r²SCAN predicts that Ag<sub>2</sub>MgGeO<sub>4</sub> [I-4, No. 82] has a silver phonon band centre of 69 cm^-1, a magnesium phonon band centre of 356 cm^-1, a germanium phonon band centre of 287 cm^-1 and an oxygen phonon band centre of 442 cm^-1. r²SCAN gives Sr<sub>2</sub>LaPtO<sub>6</sub> [P2<sub>1</sub>/c, No. 14] a strontium phonon band centre of 120 cm^-1, a lanthanum phonon band centre of 141 cm^-1, a platinum phonon band centre of 199 cm^-1 and an oxygen phonon band centre of 366 cm^-1.